{"formula": "C6H14Fe2N4O4S2", "sg": "P-1", "xc": "HSE06+D3", "calculated energy band gap [eV]": 2.56}
{"formula": "Ga2ZrGe", "sg": "No. 123", "xc": "PET-MAD-S 1.6 (machine-learned potential)", "remark": "doubtful: it relaxed to a cell whose proportions differ from the given one's by over 8%", "wavenumber of the lowest-lying optical phonon at the Brillouin zone centre (negative if imaginary) [1/cm]": -110.9}